Computed values

## monoclinic RhRu₂ (C2/m)
r2SCAN results
unscreened plasma energy of free electrons: 7.25 eV
least unscreened plasma energy over polarisations: 6.24 eV
lowest plasmon: 10.30 eV
plasmonic quality −ε1/ε2 at 633 nm: 0.13
sunlight absorbed by an opaque piece: 25 %
daylight through a 10 nm film: 6 %

## antifluorite Rb₂O
revTPSS results
energy of formation: -0.91 eV/atom
experimental value: formation enthalpy = -1.14 eV/atom (antifluorite, 298 K)

## tetragonal In₄ZnAu₃Sr₂ (P4̄m2)
r2SCAN results
absorption of a small sphere in water (400 to 700 nm): 26 μm²/μm³
absorption of a small sphere in water (700 to 1350 nm): 5.5 μm²/μm³

## KH2PO3Se (Cm)
PBEsol results
theoretical band gap: 3.86 eV

## HgTe (F-43m)
r2SCAN results
energy relative to the P63/mmc structure: -143.0 meV/atom

## zircon-type VDyO₄
HSEsol results
energy of formation: -3.23 eV/atom

## monoclinic In₂Mg₂RbCl₇ (C2/m)
r2SCAN+rVV10 results
band centre from the valence band top (filled shells, Cl 3p): -2.51 eV

## tetragonal MgKCsF₄ (I4mm)
r2SCAN results
nearest neighbours (Mg–F): 1.98 Å
nearest neighbours (K–F): 2.71 Å
nearest neighbours (Cs–F): 2.90 Å